Calculated properties

r2SCAN with HSE06 band edges run on α-Al2O3 [R-3c], In on Al's site, in the growth that favours it most finished: charge-state 0 formation energy (EF at the VB maximum) = 1.56 eV, charge-state -1 formation energy (EF at the VB maximum) = 9.09 eV, charge-state -2 formation energy (EF at the VB maximum) = 16.63 eV
r2SCAN with HSE06 band edges run on Al2Ba3F12 [No. 58], S substituting for F, site 4g at 0.04 0.86 0, in the growth that favours it most (remark: further charges may be stable) finished: charge-state +3 formation energy (EF at the VB maximum) = -5.80 eV, charge-state +2 formation energy (EF at the VB maximum) = -3.92 eV, charge-state 0 formation energy (EF at the VB maximum) = 1.95 eV, charge-state -1 formation energy (EF at the VB maximum) = 6.90 eV
r2SCAN+rVV10 with HSE06 band edges run on defect chalcopyrite Al2CdTe4 [No. 82], F substituting for Te, in the growth that favours it most finished: charge-state +1 formation energy (EF at the VB maximum) = 0.66 eV, charge-state 0 formation energy (EF at the VB maximum) = 2.41 eV, charge-state -1 formation energy (EF at the VB maximum) = 3.53 eV
r2SCAN+rVV10 with HSE06 band edges run on Ga3Cu3Te4Se2 [No. 5], Co substituting for Cu, site 4c at 0.13 0.51 0.38, in the growth that favours it most (remark: further charges may be stable) finished: charge-state +1 formation energy (EF at the VB maximum) = 0.00 eV, charge-state 0 formation energy (EF at the VB maximum) = 0.43 eV, charge-state -1 formation energy (EF at the VB maximum) = 2.10 eV, charge-state -2 formation energy (EF at the VB maximum) = 4.01 eV
r2SCAN+rVV10 with HSE06 band edges run on α-molybdenum ditelluride, Te-site vacancy, in the growth that favours it most finished: charge-state 0 formation energy (EF at the VB maximum) = 2.40 eV, charge-state -1 formation energy (EF at the VB maximum) = 3.26 eV, charge-state -2 formation energy (EF at the VB maximum) = 4.88 eV
r2SCAN with HSE06 band edges run on Ta6Sr3Si4O26 [No. 189], H interstitial, in the growth that favours it most finished: charge-state +1 formation energy (EF at the VB maximum) = -2.90 eV, charge-state -1 formation energy (EF at the VB maximum) = 5.72 eV
r2SCAN with HSE06 band edges run on fluorite calcium fluoride, S substituting for F, in the growth that favours it most (remark: further charges may be stable) finished: charge-state +3 formation energy (EF at the VB maximum) = -4.79 eV, charge-state +2 formation energy (EF at the VB maximum) = -2.55 eV, charge-state +1 formation energy (EF at the VB maximum) = 0.04 eV, charge-state 0 formation energy (EF at the VB maximum) = 3.68 eV, charge-state -1 formation energy (EF at the VB maximum) = 8.51 eV
r2SCAN with HSE06 band edges run on Al2Ca3N4 [No. 15], Mn substituting for Al, in the growth that favours it most finished: charge-state +4 formation energy (EF at the VB maximum) = -1.58 eV, charge-state +3 formation energy (EF at the VB maximum) = -1.98 eV, charge-state +2 formation energy (EF at the VB maximum) = -1.90 eV, charge-state -1 formation energy (EF at the VB maximum) = 3.17 eV, charge-state -2 formation energy (EF at the VB maximum) = 7.27 eV
r2SCAN with HSE06 band edges run on HP3-silicon disulfide, As substituting for Si, in the growth that favours it most finished: charge-state +1 formation energy (EF at the VB maximum) = -0.74 eV, charge-state 0 formation energy (EF at the VB maximum) = 1.19 eV, charge-state -1 formation energy (EF at the VB maximum) = 3.44 eV, charge-state -2 formation energy (EF at the VB maximum) = 7.75 eV, charge-state -3 formation energy (EF at the VB maximum) = 12.29 eV
r2SCAN with HSE06 band edges run on Zn4B6O13 [No. 217], Mn substituting for Zn, in the growth that favours it most finished: charge-state +3 formation energy (EF at the VB maximum) = -1.98 eV, charge-state +2 formation energy (EF at the VB maximum) = -2.28 eV, charge-state +1 formation energy (EF at the VB maximum) = -1.72 eV
r2SCAN with HSE06 band edges run on AgSrAsO4 [No. 63], Si substituting for As, in equilibrium with the phases into which the crystal would decompose (remark: further charges may be stable) finished: charge-state 0 formation energy (EF at the VB maximum) = 1.57 eV, charge-state -1 formation energy (EF at the VB maximum) = 2.74 eV
r2SCAN+rVV10 with HSE06 band edges run on barium disulfide [No. 15], Ba-site vacancy, in the growth that favours it most (remark: further charges may be stable) finished: charge-state +2 formation energy (EF at the VB maximum) = 1.92 eV, charge-state +1 formation energy (EF at the VB maximum) = 1.95 eV, charge-state 0 formation energy (EF at the VB maximum) = 2.46 eV, charge-state -1 formation energy (EF at the VB maximum) = 3.35 eV, charge-state -2 formation energy (EF at the VB maximum) = 4.52 eV
r2SCAN+rVV10 with HSE06 band edges run on Sr4As2O [I4/mmm], N on O's site, in the growth that favours it most (remark: further charges may be stable) finished: charge-state 0 formation energy (EF at the VB maximum) = 0.77 eV, charge-state -1 formation energy (EF at the VB maximum) = 1.21 eV
r2SCAN with HSE06 band edges run on TaBaF7 [No. 205], H interstitial, in the growth that favours it most finished: charge-state +1 formation energy (EF at the VB maximum) = -3.75 eV, charge-state 0 formation energy (EF at the VB maximum) = 3.13 eV, charge-state -1 formation energy (EF at the VB maximum) = 8.52 eV
r2SCAN with HSE06 band edges run on KAuS5 [Ibam], interstitial H, in the growth that favours it most finished: charge-state +1 formation energy (EF at the VB maximum) = 0.39 eV, charge-state 0 formation energy (EF at the VB maximum) = 1.32 eV, charge-state -1 formation energy (EF at the VB maximum) = 2.67 eV
r2SCAN with HSE06 band edges run on rhombohedral AlBiO3 [No. 161], Pb substituting for Bi, in the growth that favours it most (remark: further charges may be stable) finished: charge-state 0 formation energy (EF at the VB maximum) = 1.22 eV, charge-state -1 formation energy (EF at the VB maximum) = 2.37 eV
r2SCAN with HSE06 band edges run on half-Heusler PdYSb, Pd-site vacancy, in the growth that favours it most finished: charge-state 0 formation energy (EF at the VB maximum) = 0.37 eV
r2SCAN+rVV10 with HSE06 band edges run on gallium antimonide, antisite Sb on the Ga sublattice, in the growth that favours it most finished: charge-state +2 formation energy (EF at the VB maximum) = 0.88 eV, charge-state +1 formation energy (EF at the VB maximum) = 1.13 eV, charge-state 0 formation energy (EF at the VB maximum) = 1.83 eV, charge-state -1 formation energy (EF at the VB maximum) = 3.10 eV, charge-state -2 formation energy (EF at the VB maximum) = 3.96 eV, charge-state -3 formation energy (EF at the VB maximum) = 5.29 eV
r2SCAN with HSE06 band edges run on MgBeS2 [I-42d], Al on Be's site, in the growth that favours it most finished: charge-state +1 formation energy (EF at the VB maximum) = -2.66 eV, charge-state 0 formation energy (EF at the VB maximum) = 1.42 eV, charge-state -1 formation energy (EF at the VB maximum) = 5.61 eV
r2SCAN+rVV10 with HSE06 band edges run on zinc telluride [No. 186], Co substituting for Zn, site 2b at 1/3 2/3 0.12, in the growth that favours it most (remark: further charges may be stable) finished: charge-state 0 formation energy (EF at the VB maximum) = 0.37 eV, charge-state -1 formation energy (EF at the VB maximum) = 1.75 eV
r2SCAN with HSE06 band edges run on Zr3Y4O12 [No. 2], O-site vacancy, site 2i at 0.17 0.43 0.57, in the growth that favours it most (remark: further charges may be stable) finished: charge-state +2 formation energy (EF at the VB maximum) = -7.04 eV, charge-state +1 formation energy (EF at the VB maximum) = -3.19 eV, charge-state 0 formation energy (EF at the VB maximum) = 1.04 eV, charge-state -1 formation energy (EF at the VB maximum) = 6.11 eV, charge-state -2 formation energy (EF at the VB maximum) = 11.21 eV
r2SCAN+rVV10 with HSE06 band edges run on lead sesquioxide [No. 148], Cl substituting for O, in equilibrium with the phases into which the crystal would decompose (remark: further charges may be stable) finished: charge-state +1 formation energy (EF at the VB maximum) = 0.33 eV, charge-state -1 formation energy (EF at the VB maximum) = 3.44 eV
r2SCAN with HSE06 band edges run on YBO2Se [Cmc21], Se on B's site, in the growth that favours it most finished: charge-state +1 formation energy (EF at the VB maximum) = 3.98 eV, charge-state 0 formation energy (EF at the VB maximum) = 4.04 eV, charge-state -1 formation energy (EF at the VB maximum) = 5.32 eV, charge-state -2 formation energy (EF at the VB maximum) = 8.13 eV, charge-state -3 formation energy (EF at the VB maximum) = 9.97 eV
r2SCAN with HSE06 band edges run on InMg2AgS4 [No. 121], N substituting for S, in the growth that favours it most finished: charge-state +2 formation energy (EF at the VB maximum) = 3.63 eV, charge-state 0 formation energy (EF at the VB maximum) = 3.71 eV, charge-state -1 formation energy (EF at the VB maximum) = 4.82 eV